Simulation summary

Ba2Ca2BiSbO (space group No. 107) | r2SCAN+rVV10 | computed direct gap E_g,dir with spin-orbit coupling included: 0.21 eV
Na4U3HfN8 (space group R-3m) | r2SCAN | cell volume per atom: 14.4 Å^3/atom